First-principles data

- tetragonal potassium metavanadate (KVO<sub>3</sub>) (space group P4mm), (111) facet: r2SCAN+rVV10 (remark: may be polar) specific surface energy 0.6 J m⁻²
- monoclinic La<sub>8</sub>CoIr<sub>2</sub> (space group C2/m): r2SCAN meta-GGA real part of the dielectric function at 633 nm -7.0, optical dielectric constant (imaginary part, 633 nm) 20